- U4CPS2 (space group R-3m): DFT-HSE06 net moment 0.92 μB/formula unit
- La3B3N (space group C2/m): DFT-r2SCAN (remark: the magnetic order is undecided) magnetic moment 0.45 μB/formula unit
- orthorhombic SiS2 (space group Ibam): HSE06+D3 total spin moment 0.00 μB per formula unit
- Ti2SeS2 (space group P-1): r²SCAN+rVV10 (remark: the magnetic order is undecided) net moment per formula unit 0.02 μB
- LiP3H2 (space group Pc): DFT-r2SCAN magnetic moment per formula unit 0.00 μB
- CaGeSi (space group P3m1): DFT-r2SCAN magnetic moment per formula unit 0.00 μB
- Al22Zn7O40 (space group P1): DFT-r2SCAN magnetic moment per formula unit 0.00 μB
- Bi3LuPr2 (space group P-3m1): r²SCAN+rVV10 (remark: 4f moments left out) magnetic moment per formula unit 0.00 μB
- K2NiF4-type NiLa2O4: PBEsol+U magnetic moment 0.00 μB per formula unit
- Sr2FeZnO6 (space group Fm-3m): DFT (LDA) net magnetic moment 4.00 μB/formula unit
- Dy4AsTe3 (space group Cmmm): r²SCAN+rVV10 (remark: 4f moments left out) net moment 0.00 μB/formula unit
- Al3Ni4Fe (space group Cmmm): DFT-PBEsol (remark: not the ground state) total magnetic moment per formula unit 2.95 μB
- Ni7O8 (space group Cmmm): DFT-HSE06 total magnetic moment 0.00 μB per formula unit
- V2Cr3TlS8 (space group Cm): DFT-r2SCAN total magnetic moment 0.00 μB per formula unit
- In3Pd7 (space group C2/m): DFT-r2SCAN magnetic moment 0.00 μB/formula unit
- Cu2AgNaSe2 (space group P4mm): DFT-r2SCAN net moment per formula unit 0.00 μB
- Gd3NiAg2 (space group P4/mmm): DFT-HSE06 (remark: another spin order may be lower) total magnetic moment per formula unit 22.42 μB
- Nb2Hf4Ba7O18N (space group I4/mmm): DFT-r2SCAN magnetic moment 0.67 μB per formula unit
- Fe2Au5As3 (space group Pm): r²SCAN+rVV10 (remark: the magnetic order is undecided) net moment 1.92 μB/formula unit
- MgNiGe (space group Pnma): r²SCAN+rVV10 total magnetic moment 0.00 μB/formula unit
- Ti3B6H (space group P31m): DFT-r2SCAN magnetic moment 0.00 μB per formula unit
- BaCaF4 (space group P4/mmm): DFT-r2SCAN magnetic moment per formula unit 0.00 μB
- AgCoAs (space group P2_1/c): r²SCAN+rVV10 M_tot per f.u. 0.2 μB
- CuRbO2 (space group Cmcm): r²SCAN+rVV10 magnetic moment 0.00 μB/formula unit
- In2Te5(I): r²SCAN+rVV10 net magnetic moment 0.00 μB/formula unit
- Sr6GeN2Se (space group Pmn21): DFT-HSE06 total spin moment 0.00 μB per formula unit
- Mn3OsSi3 (space group Pnma): DFT-PBE (remark: another spin order may be lower) magnetic moment per formula unit 7.92 μB
- TcCrBiSrO6 (space group R3): r²SCAN+U total spin moment per formula unit 0.00 μB
- AlFePtTi (space group I-4m2): vdW-DF-cx (remark: another spin order may be lower) net magnetic moment 0.99 μB per formula unit
- Ru2P2S (space group P2_1): r²SCAN+rVV10 (remark: the magnetic order is undecided) net magnetic moment 0.01 μB per formula unit
- UCeLi2S4 (space group P2/m): DFT-r2SCAN total spin moment 4.0 μB/formula unit
- SnLa2Sb (space group Cmcm): DFT-PBEsol total spin moment 0.00 μB per formula unit